Simulation summary

TaPt2 (I4/mmm) by r2SCAN-L -> cell volume V (6 atoms) 98.59 Å³
Al3P2As (P3m1) by GGA-PBEsol -> unit-cell volume 127.5 Å³, number of formula units Z 1
Hf2TaCo4Ge2Si2 (Imm2) by GGA-PBEsol -> cell volume V (Z = 2) 298.6 Å³
Cu72PbSi23 (P-6m2) by r2SCAN meta-GGA -> conventional cell volume (Z = 1) 1132 Å³
LaBiS3 (P21/c) by r2SCAN meta-GGA -> unit-cell volume 551.6 Å³, number of atoms in the cell 20
ordered Zr0.5Ti0.5Si (Pmn21) by vdW-DF-cx -> cell volume 129.5 Å³, number of atoms in the cell 8
MnGe2 (I4/mmm) by DFT-LDA -> unit cell volume (Z = 2) 79.53 Å³
BaSrZr2O6 (P4/mmm) by r2SCAN meta-GGA -> conventional cell volume (10 atoms) 145.9 Å³, volume per atom 14.59 Å³
ordered CGe0.5Si2.5 (Cm) by MACE-MPA-0 (machine-learned potential) -> cell volume 244.6 Å³, number of atoms in the cell 16
RbI2 (I4/mmm) by r2SCAN meta-GGA -> volume of the conventional unit cell 607.1 Å³, number of atoms in the cell 12
SrCaNCl (R-3m) by DFT-LDA -> unit cell volume (hexagonal axes, Z = 6) 470.9 Å³
VSiO2 (R-3m) by HSE06 hybrid DFT -> unit cell volume (hexagonal axes, 12 atoms) 112.9 Å³, volume per atom 9.404 Å³
ordered Cd0.5Zn0.5S0.75Te0.25 (R3m) by r2SCAN meta-GGA -> volume of the unit cell (hexagonal axes, 24 atoms) 587.6 Å³
KP3 (I4/mcm) by TM -> unit cell volume (Z = 4) 461.0 Å³
MoAs (I41md) by PET-OMAD-S (machine-learned potential) -> unit cell volume (Z = 4) 126.9 Å³
Rh4Co (C2/m) by HSE06 hybrid DFT (remark: doubtful) -> unit cell volume 134.2 Å³, number of formula units Z 2
Sc9NiPd2 (Immm) by HSE12s -> conventional cell volume (24 atoms) 509.7 Å³, volume per atom 21.24 Å³
AgBa2TaO6 (Fm-3m) by r2SCAN meta-GGA -> cell volume V 569.2 Å³, number of atoms in the cell 40
CdTe (P42/mnm) by r2SCAN meta-GGA -> cell volume 297.0 Å³, number of atoms in the cell 8, volume per atom 37.13 Å³
Zr6InC (R-3) by PET-OMAD-S (machine-learned potential) -> volume of the unit cell (hexagonal axes, Z = 3) 486.0 Å³
CuCo(CN)2 (Cc) by r2SCAN meta-GGA -> cell volume V 347.8 Å³, number of atoms in the cell 24
Hf2ZrS4Te2 (C2/m) by PBE+D3(BJ) -> unit cell volume 449.7 Å³, number of atoms in the cell 18
fluorite-type NiSi2 by MACE-MPA-0 (machine-learned potential) -> unit-cell volume 161.6 Å³, number of formula units Z 4
Mo3MnCo2B4 (Pmm2) by r2SCAN meta-GGA -> cell volume V (10 atoms) 99.00 Å³, volume per atom 9.900 Å³
CrPtAs (P-62m) by GGA-PBE -> volume of the unit cell (Z = 3) 143.4 Å³
In2GaBAs4 (I-42m) by GGA-PBEsol -> volume of the unit cell 360.2 Å³, number of formula units Z 2
delafossite ScCuO2 (R-3m) by PET-OMAD-S (machine-learned potential) -> volume of the conventional unit cell (hexagonal axes, Z = 3) 150.6 Å³, volume per atom 12.55 Å³
Y4P3Se (I4/mmm) by GAM -> cell volume V 369.8 Å³, number of formula units Z 2, volume per atom 23.11 Å³
Sn5S7 (P-3m1) by rev-vdW-DF2 -> unit-cell volume 280.9 Å³, number of atoms in the cell 12
YPaPt2 (Amm2) by r2SCAN meta-GGA -> unit cell volume (8 atoms) 176.6 Å³
Hf2VNiSi4 (Pm) by GGA-PBEsol -> volume of the unit cell 120.7 Å³, number of formula units Z 1
YGa (Cmcm) by BEEF-vdW -> unit cell volume 193.2 Å³, number of formula units Z 4, volume per atom 24.15 Å³